Calculated properties

We ran r2SCAN+rVV10 on C3H6MnN4O4 in Pca21 and found that its first-order pressure coefficient of the electronic gap is -109 meV/GPa, its theoretical volume deformation potential of the band gap a_V is 3.72 eV, its theoretical logarithmic volume derivative of the minimum direct bandgap is 3.80 eV, its volume scaling exponent of the magnetic moment is 0.02 and its hydrostatic bulk modulus is 34.2 GPa.
When Cu2Mg7O9 in P-1 is calculated with r²SCAN, the first-order pressure coefficient of the electronic gap is -13.2 meV/GPa, the theoretical volume deformation potential of the band gap a_V is 2.08 eV, the theoretical logarithmic volume derivative of the minimum direct bandgap is 1.80 eV, the volume scaling exponent of the magnetic moment is 0.09 and the hydrostatic bulk modulus is 157 GPa.
We ran r²SCAN on Ba3CrO6 in Cmc21 and found that its first-order pressure coefficient of the electronic gap is -56.6 meV/GPa, its theoretical volume deformation potential of the band gap a_V is 2.05 eV, its theoretical logarithmic volume derivative of the minimum direct bandgap is 2.02 eV and its hydrostatic bulk modulus is 36.2 GPa.
When Sr2InVO6 in Fm-3m is calculated with r²SCAN, the first-order pressure coefficient of the electronic gap is 15.3 meV/GPa, the theoretical volume deformation potential of the band gap a_V is -2.56 eV, the theoretical logarithmic volume derivative of the minimum direct bandgap is -2.70 eV and the hydrostatic bulk modulus is 168 GPa.
When Yb2CuGe4O12 in P-1 is calculated with r²SCAN, the first-order pressure coefficient of the electronic gap is -6.4 meV/GPa, the theoretical volume deformation potential of the band gap a_V is 0.57 eV, the theoretical logarithmic volume derivative of the minimum direct bandgap is 0.51 eV, the volume scaling exponent of the magnetic moment is 0.00 and the hydrostatic bulk modulus is 89.1 GPa.
When HfGe2F8 in C2/m is calculated with r2SCAN+rVV10, the first-order pressure coefficient of the electronic gap is -89.0 meV/GPa, the theoretical volume deformation potential of the band gap a_V is 2.16 eV, the theoretical logarithmic volume derivative of the minimum direct bandgap is 3.09 eV and the hydrostatic bulk modulus is 24.3 GPa.
We ran r²SCAN on HfOS in P4/nmm and found that its first-order pressure coefficient of the electronic gap is -21.9 meV/GPa, its theoretical volume deformation potential of the band gap a_V is 4.09 eV, its theoretical logarithmic volume derivative of the minimum direct bandgap is 4.09 eV and its hydrostatic bulk modulus is 187 GPa.
When Ag2V2O7 in C2/m is calculated with r²SCAN, the first-order pressure coefficient of the electronic gap is -28.8 meV/GPa, the theoretical volume deformation potential of the band gap a_V is 1.59 eV, the theoretical logarithmic volume derivative of the minimum direct bandgap is 1.20 eV, the volume scaling exponent of the magnetic moment is 0.51 and the hydrostatic bulk modulus is 55.1 GPa.
When C14H8MnN8 in C2/c is calculated with r2SCAN+rVV10, the first-order pressure coefficient of the electronic gap is -102 meV/GPa, the theoretical volume deformation potential of the band gap a_V is 1.22 eV, the theoretical logarithmic volume derivative of the minimum direct bandgap is 1.20 eV, the volume scaling exponent of the magnetic moment is -0.02 and the hydrostatic bulk modulus is 12.0 GPa.
We ran r²SCAN on Gd2(CN2)NBr in Cmmm and found that its first-order pressure coefficient of the electronic gap is 2.3 meV/GPa, its theoretical volume deformation potential of the band gap a_V is -0.20 eV, its theoretical logarithmic volume derivative of the minimum direct bandgap is -0.20 eV, its volume scaling exponent of the magnetic moment is 0.02 and its hydrostatic bulk modulus is 87.8 GPa.
When beta-Na2CuP2O7 is calculated with r²SCAN, the first-order pressure coefficient of the electronic gap is 6.8 meV/GPa, the theoretical volume deformation potential of the band gap a_V is -0.32 eV, the theoretical logarithmic volume derivative of the minimum direct bandgap is -0.29 eV, the volume scaling exponent of the magnetic moment is -0.01 and the hydrostatic bulk modulus is 46.7 GPa.
When BaCaHfSnO6 in F-43m is calculated with r²SCAN, the first-order pressure coefficient of the electronic gap is 61.2 meV/GPa, the theoretical volume deformation potential of the band gap a_V is -10.5 eV, the theoretical logarithmic volume derivative of the minimum direct bandgap is -10.5 eV and the hydrostatic bulk modulus is 171 GPa.
We ran r²SCAN on Al(TeO3)F in P21/c and found that its first-order pressure coefficient of the electronic gap is -4.9 meV/GPa, its theoretical volume deformation potential of the band gap a_V is 0.41 eV, its theoretical logarithmic volume derivative of the minimum direct bandgap is 0.46 eV and its hydrostatic bulk modulus is 84.1 GPa.
We ran r2SCAN+rVV10 on OsBr4 in Pbca and found that its first-order pressure coefficient of the electronic gap is -6.1 meV/GPa, its theoretical volume deformation potential of the band gap a_V is 0.10 eV, its theoretical logarithmic volume derivative of the minimum direct bandgap is 0.06 eV, its volume scaling exponent of the magnetic moment is 0.29 and its hydrostatic bulk modulus is 16.4 GPa.
We ran r²SCAN on Sc2(SeO3)3 in P63/m and found that its first-order pressure coefficient of the electronic gap is 70.9 meV/GPa, its theoretical volume deformation potential of the band gap a_V is -1.30 eV, its theoretical logarithmic volume derivative of the minimum direct bandgap is -1.48 eV and its hydrostatic bulk modulus is 18.4 GPa.
We ran r²SCAN on KVO2(SO4) in P212121 and found that its first-order pressure coefficient of the electronic gap is 72.5 meV/GPa, its theoretical volume deformation potential of the band gap a_V is -1.99 eV, its theoretical logarithmic volume derivative of the minimum direct bandgap is -2.24 eV and its hydrostatic bulk modulus is 27.5 GPa.
We ran r2SCAN+U on Fe2O(CO3)2 in P321 and found that its first-order pressure coefficient of the electronic gap is 8.4 meV/GPa, its theoretical volume deformation potential of the band gap a_V is -0.06 eV, its theoretical logarithmic volume derivative of the minimum direct bandgap is 0.00 eV, its volume scaling exponent of the magnetic moment is 0.02 and its hydrostatic bulk modulus is 7.3 GPa.
When AgZnAsO4 in I-4 is calculated with r²SCAN, the first-order pressure coefficient of the electronic gap is -11.9 meV/GPa, the theoretical volume deformation potential of the band gap a_V is 0.47 eV, the theoretical logarithmic volume derivative of the minimum direct bandgap is -0.66 eV and the hydrostatic bulk modulus is 39.4 GPa.
We ran r2SCAN+U on LiTl2MoF6 in Fm-3m and found that its first-order pressure coefficient of the electronic gap is 35.6 meV/GPa, its theoretical volume deformation potential of the band gap a_V is -1.85 eV, its theoretical logarithmic volume derivative of the minimum direct bandgap is -1.85 eV, its volume scaling exponent of the magnetic moment is 0.01 and its hydrostatic bulk modulus is 52.1 GPa.
When Mg2PSe in R3m is calculated with r²SCAN, the first-order pressure coefficient of the electronic gap is 32.0 meV/GPa, the theoretical volume deformation potential of the band gap a_V is -2.16 eV, the theoretical logarithmic volume derivative of the minimum direct bandgap is -2.16 eV and the hydrostatic bulk modulus is 67.3 GPa.
When SrWO4 in P21/c is calculated with r²SCAN, the first-order pressure coefficient of the electronic gap is 7.9 meV/GPa, the theoretical volume deformation potential of the band gap a_V is -0.43 eV, the theoretical logarithmic volume derivative of the minimum direct bandgap is -0.42 eV and the hydrostatic bulk modulus is 54.3 GPa. In experiments on SrWO4 (I41/a), the bulk modulus is 64 GPa. In experiments on SrWO4 (scheelite, I41/a), the pressure slope of the gap is 3.7 meV/GPa (direct gap).
When LiVP2O7 in P21 is calculated with r2SCAN+U, the first-order pressure coefficient of the electronic gap is -7.1 meV/GPa, the theoretical volume deformation potential of the band gap a_V is 0.44 eV, the theoretical logarithmic volume derivative of the minimum direct bandgap is 0.60 eV, the volume scaling exponent of the magnetic moment is 0.10 and the hydrostatic bulk modulus is 62.6 GPa.
We ran r²SCAN on Sr2CoN2 in C2/m and found that its first-order pressure coefficient of the electronic gap is -19.5 meV/GPa, its theoretical volume deformation potential of the band gap a_V is 1.14 eV, its theoretical logarithmic volume derivative of the minimum direct bandgap is 0.65 eV, its volume scaling exponent of the magnetic moment is 0.52 and its hydrostatic bulk modulus is 58.6 GPa.
When SnSbO4 in Cmmm is calculated with r²SCAN, the first-order pressure coefficient of the electronic gap is 9.0 meV/GPa, the theoretical volume deformation potential of the band gap a_V is -1.64 eV, the theoretical logarithmic volume derivative of the minimum direct bandgap is -2.63 eV and the hydrostatic bulk modulus is 182 GPa.
We ran r²SCAN on MgSc2SnO6 in R3 and found that its first-order pressure coefficient of the electronic gap is 40.9 meV/GPa, its theoretical volume deformation potential of the band gap a_V is -6.97 eV, its theoretical logarithmic volume derivative of the minimum direct bandgap is -6.95 eV and its hydrostatic bulk modulus is 171 GPa.
We ran r²SCAN on ordered PtSe0.5S0.5 in P-4m2 and found that its first-order pressure coefficient of the electronic gap is 19.1 meV/GPa, its theoretical volume deformation potential of the band gap a_V is -2.31 eV, its theoretical logarithmic volume derivative of the minimum direct bandgap is -2.31 eV and its hydrostatic bulk modulus is 121 GPa.
We ran r2SCAN+rVV10 on Cs3OAt in P63/mmc and found that its first-order pressure coefficient of the electronic gap is 214 meV/GPa, its theoretical volume deformation potential of the band gap a_V is -2.52 eV, its theoretical logarithmic volume derivative of the minimum direct bandgap is -2.52 eV and its hydrostatic bulk modulus is 11.8 GPa.
We ran r2SCAN+rVV10 on C6H6Cl2KNO3S in P21/c and found that its first-order pressure coefficient of the electronic gap is -23.1 meV/GPa, its theoretical volume deformation potential of the band gap a_V is 0.36 eV, its theoretical logarithmic volume derivative of the minimum direct bandgap is -0.05 eV and its hydrostatic bulk modulus is 15.6 GPa.
When BaCo2(PO4)2 in R-3 is calculated with r2SCAN+U, the first-order pressure coefficient of the electronic gap is -4.7 meV/GPa, the theoretical volume deformation potential of the band gap a_V is 0.32 eV, the theoretical logarithmic volume derivative of the minimum direct bandgap is 0.19 eV, the volume scaling exponent of the magnetic moment is 0.00 and the hydrostatic bulk modulus is 67.9 GPa.
We ran r2SCAN+rVV10 on C4H7ON in P-1 and found that its first-order pressure coefficient of the electronic gap is -16.6 meV/GPa, its theoretical volume deformation potential of the band gap a_V is 0.20 eV and its hydrostatic bulk modulus is 12.3 GPa.
We ran r²SCAN on rock-salt CaO and found that its first-order pressure coefficient of the electronic gap is -2.0 meV/GPa, its theoretical volume deformation potential of the band gap a_V is 0.23 eV, its theoretical logarithmic volume derivative of the minimum direct bandgap is 0.47 eV and its hydrostatic bulk modulus is 117 GPa. When CaO (Fm-3m) is measured, the bulk modulus is 105.9 GPa (lime, adiabatic, ultrasonic).
We ran r²SCAN on BiGaCr2S6 in P21/m and found that its first-order pressure coefficient of the electronic gap is 24.2 meV/GPa, its theoretical volume deformation potential of the band gap a_V is -1.21 eV, its theoretical logarithmic volume derivative of the minimum direct bandgap is -2.20 eV, its volume scaling exponent of the magnetic moment is 0.24 and its hydrostatic bulk modulus is 49.8 GPa.